First-principles data

Zn3MgO4 in Pmn21 by r²SCAN => largest shear thickness coupling k2 16.9 %, largest clamped film e31f 1.34 C/m², largest harvesting figure 21.3 GPa
LiBrO4·3H2O in P63mc by r2SCAN+rVV10 and r2SCAN => largest shear thickness coupling k2 0.3 %, largest clamped film e31f 0.05 C/m², largest harvesting figure 0.06 GPa
hexagonal InTbO3 in P63cm by r²SCAN => largest shear thickness coupling k2 0.0 %, largest clamped film e31f 0.05 C/m², largest harvesting figure 0.02 GPa
CoIn2SnO6 in R3 by r2SCAN+U and HSE06 => largest shear thickness coupling k2 1.0 %, largest clamped film e31f 0.34 C/m², largest harvesting figure 1.2 GPa